Simulation summary

When CsRbBa$_2$P$_2$ (P$\bar{4}$m2) is calculated with AM05, the elastic Debye temperature θ$_D$ is 130.9 K. When CrCo$_4$Al$_5$ (P4/mmm) is calculated with DFT (r2SCAN), the total magnetic moment per atom is 0.00 μB/atom.